First-principles data

Compound, Symmetry, Case, expt., Functional, Remark, Result
trigonal LaCaNaCl6, "P-31c, No. 163", -, -, r2SCAN+rVV10, -, "hole effective mass in the ab plane 7.4 mₑ; m*h,∥c 1.2 mₑ"
rhombohedral PuK2RbI6, "R3, No. 146", -, -, r2SCAN+U, -, saturation magnetization 0.12 T
monoclinic RbC4O3SF9, "P21/c, No. 14", -, -, r2SCAN+rVV10, -, energy above the convex hull 146 meV atom⁻¹; cohesive energy (E_coh) 4.51 eV atom⁻¹; crystallographic density Dx 2.75 g cm⁻³
V2Tm2O7 pyrochlore, -, -, -, r2SCAN+U, -, average Bader volume of Tm 11.8 Å3; average Bader volume of V 6.9 Å3; average Bader volume of O 12.0 Å3
monoclinic Ag5Mg3, "P2/m, No. 10", -, -, r²SCAN, -, crystallographic density Dx 7.13 g cm⁻³; ΔE vs. competing phases 20 meV atom⁻¹; cohesive energy (E_coh) 2.59 eV atom⁻¹; density of states at the Fermi level 0.28 per eV per atom
orthorhombic IrWP, "Pnma, No. 62", -, -, r²SCAN, -, enthalpy of formation -0.33 eV atom⁻¹
Cd2BeO3, Cmc21, "O vacancy, site 4a at 0 0.41 0.16, in the growth that favours it most", -, r2SCAN with HSE06 band edges, further charges may be stable, formation energy for EF in the middle of the band gap -0.53 eV
CrVSe3, P21/m, -, -, r²SCAN, -, stiffness coefficient c44 47.2 GPa; stiffness coefficient c55 35.2 GPa; stiffness coefficient c66 39.5 GPa; stiffness coefficient c15 -2.7 GPa; stiffness coefficient c25 6.2 GPa; stiffness coefficient c35 12.3 GPa
"P-4m2 InGaSb2(100) [zincblende (110)] on I-42d AgAlTe2(110), fit 4", -, -, -, r2SCAN+rVV10 with dielectric-dependent hybrid r2SCAN band edges, this method missed its lab check, hole barrier from InGaSb2 into AgAlTe2 1.09 eV; electron barrier from AgAlTe2 into InGaSb2 -1.14 eV
hexagonal Ti2AlC(0001)/orthorhombic InS(101) stack, -, -, -, r2SCAN+rVV10, -, shortest nearest-neighbour distance across the interface 2.40 angstrom; interface dipole potential 0.264 eV
monoclinic Zn2LaNaO4, "P21/c, No. 14", -, -, r²SCAN, -, volume per atom 12.8 Å³/atom
zircon-type HfSiO4, -, Si-site vacancy, -, HSE, v_Si(-4) may not be converged; v_Si can rearrange into a lower defect, metastable trap level Et − Ev (3-/4-) 2.88 eV; metastable trap depth Ec − Et (3-/4-) 4.36 eV
tetragonal AlGaScN3, "I4mm, No. 107", -, -, r²SCAN, -, cell parameter a 3.056 angstrom; cell parameter along the c axis 12.65 angstrom; crystallographic density Dx 5.165 g cm⁻³; mean nearest-neighbor separation 2.028 angstrom; smallest first-neighbour distance of gallium 1.995 angstrom; longest Ga bond length in the first coordination shell 2.231 angstrom
MnFeRu2, P4/mmm, -, -, r²SCAN, -, d(log moment)/d(log volume) 0.79; inverse volume compressibility 217 GPa
tetragonal Al2GeO, "I-42d, No. 122", electrons, -, r2SCAN with spin–orbit coupling, "The undoped crystal's own electrons and holes change the coefficient by 10 μV/K or more up to 10²⁰ per cm³ at 300 K, up to 10²⁰ at 600 K and up to 10²⁰ at 900 K, and the second set's often at heavier doping and lower temperature too. Those values, of which some even have their sign reversed, hang on the overlap, and on giving electrons and holes the same relaxation time. r2SCAN can close a real gap. HSE06 gives these bands no gap", "Seebeck coefficient (1e+18 cm⁻³ doping, 900 K) 18 uV/K; Seebeck coefficient (1e+19 cm⁻³ doping, 900 K) 17 uV/K; Seebeck coefficient (1e+20 cm⁻³ doping, 900 K) 8 uV/K; Seebeck coefficient (1e+21 cm⁻³ doping, 900 K) -45 uV/K"
BiGa2Al(BO3)4, C2, at 300 K, -, r²SCAN, -, median free path of the heat carriers 20 nm; median group velocity of heat-carrying phonons 2.7 km/s; median τph (heat carriers) 9.6 ps
hexagonal ReTaSi, "P-62m, No. 189", -, -, WC, -, DOS near EF (about ±0.2 eV) 0.666 states/eV per atom
MoCuO4-III, -, "Li atom occupying a Mo lattice site, substituted fraction x = 1/4", -, r²SCAN, not the ground state, total spin moment ms of the cell 3 μB; highest spin moment of any atom 0.987 μB
rhombohedral NiAl, "R-3m, No. 166", -, -, GGA-PBEsol, -, lowest zone-center optical phonon frequency (negative if imaginary) 199.6 1/cm
orthorhombic NbZr5, "Cmmm, No. 65", -, -, r²SCAN, -, imaginary dielectric function ε2 (interband only) at 3 eV 17; imaginary dielectric function ε2 (interband only) at 5 eV 9.3
tetragonal ZnTe2, "P-421m, No. 113", -, -, a fit to the RPA's screening (on r2SCAN's bands), -, screening parameter μ 1.16 Å⁻¹
rhombohedral CoGeTe3, "R-3, No. 148", -, -, r2SCAN+rVV10 shifted to the HSE06 gap, -, n(0) 3.99; electronic contribution to the dielectric constant 15.9; refractive index at a wavelength of 589 nm 4.66; birefringence Δn at long wavelengths 0.808; birefringence at 589 nm 1.333; optical absorption edge at 1 μm⁻¹ (direct transitions only) 1.27 eV
triclinic IrNiLa2O6, "P-1, No. 2", -, -, r²SCAN, -, mean atomic spin moment of nickel including its induced spin density 1.87 μB; mean atomic spin moment of iridium including its induced spin density 0.93 μB
Zn4Si2O7(OH)2·H2O, Imm2, -, "density = 3.45 g/cm³ (hemimorphite, specific gravity)", r2SCAN+rVV10, -, crystallographic density Dx 3.52 g cm⁻³; ΔE vs. competing phases 17 meV atom⁻¹; cohesive energy (E_coh) 4.62 eV atom⁻¹